Simulation summary

1. Ca2Ni4PtGe3 (space group P-4m2): r2SCAN meta-GGA zz component of the Ca electric-field-gradient tensor in its principal axis system -0.61 ×10²¹ V/m², EFG asymmetry (Ca) 0.33, Ca quadrupolar coupling magnitude 0.599 MHz, highest zero-field quadrupole resonance frequency of the Ca nuclei 0.127 MHz
2. C18H11ClN3O4Re (space group P-1): r2SCAN+rVV10 formation energy per atom -0.23 eV/atom